First-principles data

| crystal | symmetry | method | result |
|---|---|---|---|
| trigonal Mg1 S4 Zn3 | P3m1, No. 156 | PET-OMat-S (machine-learned potential) | volume of the unit cell (8 atoms) 167.3 Å³; volume per atom 20.91 Å³ |
| CsRbMnI6 | F-43m | r2SCAN meta-GGA | volume of the unit cell 1495 Å³; number of atoms in the cell 36 |